Computed values

Within PBEsol+DMFT at 600 K, LiSr6Ca4Cr6O26 in P-3 (double counting: following, bands: pbesol, kelvin: 600) is found to have a magnetic ions' share of the states at the poorer edge of the gap by DMFT, taken as 0 if there is no gap or a wide band sets it of 0.00 % and an electronic heat capacity coefficient by DMFT of 284 mJ/(mol K²).
ScNi in Pm-3m was studied in r2SCAN, harmonic, at constant volume, where its harmonic heat capacity at 298 K by r2SCAN equals 47.2 J/(mol K).
VTi2Si2C5 in P3m1 (on the lattice of NbTi2Si2C5) was studied in PBEsol+DMFT, where its electronic heat capacity coefficient γ equals 18.44 mJ/(mol K²).
Within r2SCAN, La2RuIr3Ga4 in P-4m2 is found to have an energy above hull of 8 meV/atom, a cohesive energy of 5.43 eV/atom, a states at Fermi level of 0.53 per eV per atom, an unenhanced Sommerfeld coefficient of 12.5 mJ/(mol K²), a density of 10.8 g/cm³ and a formation energy with spin-orbit coupling of -0.731 eV/atom.
AuAl with iron occupying 1 out of 12 gold sites and gallium occupying 1 out of 12 aluminum sites was studied in r2SCAN, where its volume change on forming from the elements equals 2.03 %, its heat of formation equals -0.349 eV/atom and its energy above competing phases equals 0.036 eV/atom.
Sc2RhGa3 in P6_3/mmc was studied in r2SCAN, where its energy above hull equals 36 meV/atom, its cohesive energy equals 4.48 eV/atom, its states at Fermi level equals 0.25 per eV per atom, its unenhanced Sommerfeld coefficient equals 3.54 mJ/(mol K²) and its density equals 6.69 g/cm³.
Within r2SCAN, harmonic, at constant volume, Li4ZnTeO6 in C2/m is found to have a harmonic heat capacity at 298 K by r2SCAN of 226 J/(mol K).
FeRhPt3 in Cmcm was studied in r2SCAN, where its energy above hull equals 11 meV/atom, its cohesive energy equals 5.66 eV/atom, its states at Fermi level equals 0.68 per eV per atom, its unenhanced Sommerfeld coefficient equals 7.95 mJ/(mol K²), its density equals 17 g/cm³ and its formation energy with spin-orbit coupling equals -0.216 eV/atom.
TiSe2 in P4_2/mnm was studied in PBEsol+DMFT, where its electronic heat capacity coefficient γ equals 0.567 mJ/(mol K²).
Heusler TiCo2Al in Fm-3m (+1% uniaxial strain along [001]) was studied in PBEsol+DMFT, where its electronic heat capacity coefficient γ equals 17.116 mJ/(mol K²).
Within PBEsol+DMFT, TaNbIn in I4mm is found to have an electronic heat capacity coefficient γ of 5.160 mJ/(mol K²).
FeCuGa2 in P4/mmm (+2.4% uniaxial strain along [001], other dimensions held) was studied in PBEsol+DMFT, where its electronic heat capacity coefficient γ equals 32.328 mJ/(mol K²).